r2SCAN+rVV10 predicts that Zn2La5N2 (space group Ima2) has an energy above hull of 89 meV/atom, a cohesive energy of 4.59 eV/atom, a states at Fermi level of 0.66 per eV per atom, an unenhanced Sommerfeld coefficient of 14.04 mJ/(mol K²) and a density of 5.86 g/cm³.
r2SCAN+rVV10 gives RbAg2ReBr8 (space group P-1) an energy above hull of 49 meV/atom, a cohesive energy of 2.90 eV/atom, a states at Fermi level of 0.22 per eV per atom, an unenhanced Sommerfeld coefficient of 6.2 mJ/(mol K²), a density of 5.35 g/cm³ and a formation energy with spin-orbit coupling of -0.644 eV/atom.
DFT-r2SCAN gives La3Zn3Ga8 (space group C2/m) an energy above hull of 84 meV/atom, a cohesive energy of 3.31 eV/atom, a states at Fermi level of 0.34 per eV per atom, an unenhanced Sommerfeld coefficient of 11.3 mJ/(mol K²) and a density of 6.89 g/cm³.
r2SCAN+rVV10 predicts that Sr11Sb10 (space group I4/mmm) has an energy above hull of 14 meV/atom, a cohesive energy of 3.54 eV/atom, a states at Fermi level of 0.31 per eV per atom, an unenhanced Sommerfeld coefficient of 15.1 mJ/(mol K²), a density of 5.08 g/cm³ and a formation energy with spin-orbit coupling of -1.188 eV/atom.
r2SCAN+U predicts that Fe2NiSr3O9 (space group P-3m1) has an energy above hull of 34 meV/atom, a states at Fermi level of 0.22 per eV per atom, an unenhanced Sommerfeld coefficient of 8.0 mJ/(mol K²) and a density of 5.69 g/cm³.
DFT-r2SCAN predicts that YPt2Sn (space group P21/m) has an energy above hull of 31 meV/atom, a cohesive energy of 5.74 eV/atom, a states at Fermi level of 0.36 per eV per atom, an unenhanced Sommerfeld coefficient of 3.40 mJ/(mol K²), a density of 12.25 g/cm³ and a formation energy with spin-orbit coupling of -1.017 eV/atom.
DFT-r2SCAN gives Rh6NbSc (space group Fm-3m) an energy above hull of 0.0 meV/atom, a cohesive energy of 6.01 eV/atom, a states at Fermi level of 0.60 per eV per atom, an unenhanced Sommerfeld coefficient of 11.36 mJ/(mol K²) and a density of 10.75 g/cm³.
DFT-r2SCAN predicts that AuMnLaGe2 (space group I-4m2) has an energy above hull of 0.0 meV/atom, a cohesive energy of 4.33 eV/atom, a states at Fermi level of 0.36 per eV per atom, an unenhanced Sommerfeld coefficient of 4.20 mJ/(mol K²), a density of 8.77 g/cm³ and a formation energy with spin-orbit coupling of -0.674 eV/atom.
DFT-r2SCAN predicts that Au2Ag3Ca3 (space group P-62m) has an energy above hull of 20 meV/atom, a cohesive energy of 3.24 eV/atom, a states at Fermi level of 0.32 per eV per atom, an unenhanced Sommerfeld coefficient of 6.08 mJ/(mol K²), a density of 7.44 g/cm³ and a formation energy with spin-orbit coupling of -0.526 eV/atom.
DFT-r2SCAN gives Au3SrBa (space group Cmcm) an energy above hull of 6 meV/atom, a cohesive energy of 3.64 eV/atom, a states at Fermi level of 0.41 per eV per atom, an unenhanced Sommerfeld coefficient of 4.85 mJ/(mol K²), a density of 9.35 g/cm³ and a formation energy with spin-orbit coupling of -0.804 eV/atom.
DFT-r2SCAN gives Pd2Mg5 (space group Ibam) an energy above hull of 30 meV/atom, a cohesive energy of 2.83 eV/atom, a states at Fermi level of 0.34 per eV per atom, an unenhanced Sommerfeld coefficient of 5.53 mJ/(mol K²) and a density of 4.27 g/cm³.
r2SCAN+rVV10 predicts that Bi6SnIn8 (space group R-3) has an energy above hull of 78 meV/atom, a cohesive energy of 2.62 eV/atom, a states at Fermi level of 0.43 per eV per atom, an unenhanced Sommerfeld coefficient of 15.3 mJ/(mol K²), a density of 8.11 g/cm³ and a formation energy with spin-orbit coupling of 0.060 eV/atom.
DFT-r2SCAN predicts that Ga2Ag2Ba3 (space group C2/m) has an energy above hull of 53 meV/atom, a cohesive energy of 2.85 eV/atom, a states at Fermi level of 0.84 per eV per atom, an unenhanced Sommerfeld coefficient of 13.79 mJ/(mol K²) and a density of 5.46 g/cm³.
r2SCAN+rVV10 gives UNa2Po3 (space group C2/m) an energy above hull of 0.0 meV/atom, a cohesive energy of 3.46 eV/atom, a states at Fermi level of 0.20 per eV per atom, an unenhanced Sommerfeld coefficient of 2.82 mJ/(mol K²), a density of 7.38 g/cm³ and a formation energy with spin-orbit coupling of -0.793 eV/atom.
DFT-r2SCAN gives In2ZnMg (space group R-3m) an energy above hull of 101 meV/atom, a cohesive energy of 2.00 eV/atom, a states at Fermi level of 0.31 per eV per atom, an unenhanced Sommerfeld coefficient of 2.92 mJ/(mol K²) and a density of 6.04 g/cm³.
DFT-r2SCAN gives Ru2YbBa3O9 (space group P6_3/mmc) an energy above hull of 0.0 meV/atom, a cohesive energy of 5.55 eV/atom, a states at Fermi level of 0.11 per eV per atom, an unenhanced Sommerfeld coefficient of 3.8 mJ/(mol K²) and a density of 7.16 g/cm³.